Computed values

Calculations on PtCdAg₃ in Cm, #8 with r2SCAN meta-GGA yield a unit-cell volume of 172.2 Å³ and a number of atoms in the cell of 10.